Ca2CdTe2S in Immm was studied in WC, where its cell volume V (Z = 2) equals 330.1 Å³.